{"formula": "monoclinic Ba3O2Br", "sg": "P2_1/m", "xc": "r2SCAN+rVV10", "electric field gradient (EFG) V_zz at bromine nuclei [×10²¹ V/m²]": 2.40, "Br-site field-gradient asymmetry parameter": 0.05, "magnitude of e²qQ/h at the Br site [MHz]": 17.9, "highest ν_NQR(Br) [MHz]": 8.95}
{"formula": "monoclinic TlAg2CrCl8", "sg": "P2/m", "xc": "r2SCAN+U+rVV10", "electric field gradient (EFG) V_zz at thallium nuclei [×10²¹ V/m²]": -18.6, "Tl-site field-gradient asymmetry parameter": 0.95, "electric field gradient (EFG) V_zz at silver nuclei [×10²¹ V/m²]": 4.42, "Ag-site field-gradient asymmetry parameter": 0.97, "electric field gradient (EFG) V_zz at chromium nuclei [×10²¹ V/m²]": -2.85, "Cr-site field-gradient asymmetry parameter": 0.11}
{"formula": "orthorhombic YPt2Sn", "sg": "Cmcm", "xc": "r²SCAN", "electric field gradient (EFG) V_zz at yttrium nuclei [×10²¹ V/m²]": 5.82, "Y-site field-gradient asymmetry parameter": 0.27, "electric field gradient (EFG) V_zz at tin nuclei [×10²¹ V/m²]": 11.7, "Sn-site field-gradient asymmetry parameter": 0.02}
{"formula": "tetragonal Pd6CuAl", "sg": "P4/mmm", "xc": "r²SCAN", "electric field gradient (EFG) V_zz at copper nuclei [×10²¹ V/m²]": 0.07, "Cu-site field-gradient asymmetry parameter": 0.00, "magnitude of e²qQ/h at the Cu site [MHz]": 0.374, "highest ν_NQR(Cu) [MHz]": 0.187, "electric field gradient (EFG) V_zz at aluminum nuclei [×10²¹ V/m²]": -0.04}
{"formula": "orthorhombic Ni3Zn2Ge", "sg": "Cmmm", "xc": "r²SCAN", "electric field gradient (EFG) V_zz at zinc nuclei [×10²¹ V/m²]": 1.10, "Zn-site field-gradient asymmetry parameter": 0.69, "magnitude of e²qQ/h at the Zn site [MHz]": 3.25, "highest ν_NQR(Zn) [MHz]": 0.905, "electric field gradient (EFG) V_zz at germanium nuclei [×10²¹ V/m²]": -3.89, "Ge-site field-gradient asymmetry parameter": 0.51}
{"formula": "tetragonal Ca2LaIn9", "sg": "P4/mmm", "xc": "r²SCAN", "electric field gradient (EFG) V_zz at calcium nuclei [×10²¹ V/m²]": -0.03, "electric field gradient (EFG) V_zz at lanthanum nuclei [×10²¹ V/m²]": 1.03, "La-site field-gradient asymmetry parameter": 0.00, "magnitude of e²qQ/h at the La site [MHz]": 5.15, "highest ν_NQR(La) [MHz]": 1.10}
{"formula": "orthorhombic TiGa2", "sg": "Cmmm", "xc": "r²SCAN", "electric field gradient (EFG) V_zz at titanium nuclei [×10²¹ V/m²]": 1.58, "Ti-site field-gradient asymmetry parameter": 0.65, "magnitude of e²qQ/h at the Ti site [MHz]": 9.42, "highest ν_NQR(Ti) [MHz]": 1.93}
{"formula": "triclinic C7H24NNaO5S2", "sg": "P-1", "xc": "r2SCAN+rVV10", "electric field gradient (EFG) V_zz at sodium nuclei [×10²¹ V/m²]": -0.156, "Na-site field-gradient asymmetry parameter": 0.23, "magnitude of e²qQ/h at the Na site [MHz]": 0.391, "highest ν_NQR(Na) [MHz]": 0.197, "electric field gradient (EFG) V_zz at nitrogen nuclei [×10²¹ V/m²]": -7.29, "N-site field-gradient asymmetry parameter": 0.10}
{"formula": "cubic KPdF3", "sg": "Pm-3m", "xc": "r²SCAN", "electric field gradient (EFG) V_zz at potassium nuclei [×10²¹ V/m²]": 0.00, "electric field gradient (EFG) V_zz at palladium nuclei [×10²¹ V/m²]": 0.00, "electric field gradient (EFG) V_zz at fluorine nuclei [×10²¹ V/m²]": 14.4, "F-site field-gradient asymmetry parameter": 0.00}
{"formula": "monoclinic Sr3CaPt", "sg": "C2/c", "xc": "r2SCAN+rVV10", "electric field gradient (EFG) V_zz at calcium nuclei [×10²¹ V/m²]": 1.91, "Ca-site field-gradient asymmetry parameter": 0.70, "magnitude of e²qQ/h at the Ca site [MHz]": 1.89, "highest ν_NQR(Ca) [MHz]": 0.383}
{"formula": "triclinic CsZnBP2O8", "sg": "P-1", "xc": "r²SCAN", "electric field gradient (EFG) V_zz at cesium nuclei [×10²¹ V/m²]": 4.19, "Cs-site field-gradient asymmetry parameter": 0.59, "magnitude of e²qQ/h at the Cs site [MHz]": 0.348, "highest ν_NQR(Cs) [MHz]": 0.072, "electric field gradient (EFG) V_zz at zinc nuclei [×10²¹ V/m²]": -1.76, "Zn-site field-gradient asymmetry parameter": 0.27}
{"formula": "tetragonal ScCo4B4", "sg": "P4_2/nmc", "xc": "r²SCAN", "electric field gradient (EFG) V_zz at scandium nuclei [×10²¹ V/m²]": -2.37, "Sc-site field-gradient asymmetry parameter": 0.00, "magnitude of e²qQ/h at the Sc site [MHz]": 12.6, "highest ν_NQR(Sc) [MHz]": 2.70, "electric field gradient (EFG) V_zz at cobalt nuclei [×10²¹ V/m²]": -1.59, "Co-site field-gradient asymmetry parameter": 0.39}
{"formula": "tetragonal LaY2Ru2", "sg": "P4/mbm", "xc": "r²SCAN", "electric field gradient (EFG) V_zz at ruthenium nuclei [×10²¹ V/m²]": -5.02, "Ru-site field-gradient asymmetry parameter": 0.47, "magnitude of e²qQ/h at the Ru site [MHz]": 55.8, "highest ν_NQR(Ru) [MHz]": 16.1}
{"formula": "C21H14ClFO2", "sg": "P-1", "xc": "r2SCAN+rVV10", "electric field gradient (EFG) V_zz at chlorine nuclei [×10²¹ V/m²]": 34.7, "Cl-site field-gradient asymmetry parameter": 0.17, "magnitude of e²qQ/h at the Cl site [MHz]": 68.5, "highest ν_NQR(Cl) [MHz]": 34.4, "electric field gradient (EFG) V_zz at fluorine nuclei [×10²¹ V/m²]": 27.5, "F-site field-gradient asymmetry parameter": 0.20}
{"formula": "beta-FeSe", "sg": "P4/nmm", "xc": "r2SCAN+rVV10", "electric field gradient (EFG) V_zz at iron nuclei [×10²¹ V/m²]": -3.99, "Fe-site field-gradient asymmetry parameter": 0.47, "electric field gradient (EFG) V_zz at selenium nuclei [×10²¹ V/m²]": -1.56, "Se-site field-gradient asymmetry parameter": 0.96}
{"formula": "hexagonal ScAs", "sg": "P6_3/mmc", "xc": "r²SCAN", "electric field gradient (EFG) V_zz at scandium nuclei [×10²¹ V/m²]": -2.24, "Sc-site field-gradient asymmetry parameter": 0.00, "magnitude of e²qQ/h at the Sc site [MHz]": 11.9, "highest ν_NQR(Sc) [MHz]": 2.55, "electric field gradient (EFG) V_zz at arsenic nuclei [×10²¹ V/m²]": 0.51, "As-site field-gradient asymmetry parameter": 0.00}
{"formula": "orthorhombic LaPtZn2", "sg": "Cmcm", "xc": "r²SCAN", "electric field gradient (EFG) V_zz at lanthanum nuclei [×10²¹ V/m²]": 8.33, "magnitude of e²qQ/h at the La site [MHz]": 41.5, "highest ν_NQR(La) [MHz]": 8.87, "Zn-site field-gradient asymmetry parameter": 1}